First-principles data

Compound, Space group, Theory, Remark, Result
monoclinic aluminum phosphate, P2/c, DFT (PBEsol), without LO-TO splitting, ω_max(Γ) 927 1/cm
monoclinic AgPdCl3, C2/m, HSE06 hybrid DFT, -, calculated minimum vertical gap between the valence and conduction bands 2.01 eV; calculated band gap with SOC 1.98 eV
Fddd TiSi2(111) on Cmc21 MoP2(111), -, r2SCAN+rVV10, -, work of separation 2.49 J/m^2; shortest interatomic distance across the interface 2.26 angstrom; work function difference (TiSi2 minus MoP2) -0.27 eV
rhombohedral NaCa3SbO6, R-3c, r2SCAN meta-GGA, -, mean atomic volume 13.0 Å3/atom
Cs6Au4BrCl, I4/mmm, DFT (PBEsol), -, lowest zone-center optical phonon frequency (negative if imaginary) 18.11 1/cm; average ε∞ 4.737; n∞ (orientational average) 2.176; linear birefringence (e-ray index minus o-ray index) -0.104
Zr4Zn, I4/m, r2SCAN meta-GGA, -, Zr 4d PDOS at EF (states/eV/Zr atom) 0.98; Zn 3d PDOS at EF (states/eV/Zn atom) 0.014
trigonal RaPbTeO6, P312, r2SCAN meta-GGA, -, mean atomic volume 17.3 Å3/atom
orthorhombic YNi2AsN, Cmcm, r2SCAN meta-GGA, -, interband contribution to ε2 at 0.5 eV 34; interband contribution to ε2 at 0.75 eV 32; interband contribution to ε2 at 1 eV 23; interband contribution to ε2 at 1.25 eV 18; interband contribution to ε2 at 1.5 eV 17; interband contribution to ε2 at 2 eV 11